Simulation summary

Crystal	Symmetry	Case	Functional	Result
orthorhombic Sn<sub>4</sub>Au<sub>4</sub>Ba<sub>3</sub>	Immm	-	Eliashberg theory (on r2SCAN's linear response, with PBEsol's spin-orbit correction)	coherence length without defects in r2SCAN, with any correction for spin-orbit coupling 186 nm; product of λ and the phonons' mean square energy in r2SCAN, with any correction for spin-orbit coupling 46 meV²; logarithmic mean energy of the phonons that couple in r2SCAN, with any correction for spin-orbit coupling 6.3 meV
trigonal Ti<sub>2</sub>Hf<sub>2</sub>N<sub>3</sub>Cl<sub>2</sub>	P-3m1	spin-orbit: if heavy	Eliashberg theory (on r2SCAN's linear response, with PBEsol's spin-orbit correction)	coherence length without defects in r2SCAN, with any correction for spin-orbit coupling 111 nm; spread of the superconducting gap over the Fermi surface in r2SCAN, with any correction for spin-orbit coupling 50 %; product of λ and the phonons' mean square energy in r2SCAN, with any correction for spin-orbit coupling 562 meV²
orthorhombic Ni<sub>2</sub>TcMoTa<sub>2</sub>B<sub>4</sub>	Pmm2	spin-orbit: if heavy	Eliashberg theory (on r2SCAN's linear response, with PBEsol's spin-orbit correction)	coherence length without defects in r2SCAN, with any correction for spin-orbit coupling 1057 nm; product of λ and the phonons' mean square energy in r2SCAN, with any correction for spin-orbit coupling 533 meV²